{"formula": "CeSrS₃", "sg": "Pnma", "xc": "r2SCAN meta-GGA", "electron mass (along b) [m_e]": 17, "electron mass (along a) [m_e]": 46}
{"formula": "BaAgAuF6", "sg": "C2", "xc": "r2SCAN meta-GGA", "electron mass (at 9° from a) [m_e]": 1.8, "electron mass (at 9° from the normal to the ab plane) [m_e]": 5.9}
{"formula": "C₁₈H₁₄FNO₃S", "sg": "P-1", "xc": "r2SCAN+rVV10", "electron mass (at 30° from the normal to the bc plane) [m_e]": 4.8, "electron mass (at 14° from c) [m_e]": 9.5, "electron mass (at 11° from the normal to the ac plane) [m_e]": 20}
{"formula": "BaNd2FeS5", "sg": "I4/mcm", "xc": "r2SCAN meta-GGA", "electron mass (in the ab plane) [m_e]": 11, "electron mass (along c) [m_e]": 1.9}